Computed values

compound	symmetry	method	result
CaMn2O4	Pbcm	vdW-DF3-opt2	conventional cell volume 301.3 Å³; number of atoms in the cell 28; volume per atom 10.76 Å³
cubic Pt	Fm-3m	WC	unit cell volume 60.50 Å³; number of atoms in the cell 4
tetragonal CuCaLiSiS₄	I-4	DFT (r2SCAN)	volume of the unit cell 308.2 Å³; number of atoms in the cell 16; volume per atom 19.26 Å³
tetragonal Cu₂SrBaO₄	P4/mmm	r2SCAN+U	volume of the conventional unit cell (8 atoms) 113.1 Å³
orthorhombic In₅La₄Te₁₃	Pbam	SevenNet-0 (machine-learned potential)	unit cell volume (Z = 2) 1510 Å³
tetragonal InAu₄Ba₂Si₃	P-4m2	mBEEF	unit-cell volume (10 atoms) 220.5 Å³; volume per atom 22.05 Å³
cubic Ga₂Ni₂₁B₆	Fm-3m	DFT-PBE	cell volume V (116 atoms) 1144 Å³
NaAgTe	F-43m	DFT-PBEsol	cell volume 313.6 Å³; number of atoms in the cell 12